DFT results

monoclinic SrZrPdTe$_3$ (space group P2$_1$/m) | DFT (r2SCAN) | E$_f$ -1.2 eV/atom